BaGa$_{2}$Si$_{2}$O$_{8}$ (space group C2/c), terbium-for-barium substitution, growth conditions giving the lowest defect formation energy | r2SCAN with HSE06 band edges | formation energy (charge -1, Fermi level at VBM): 7.72 eV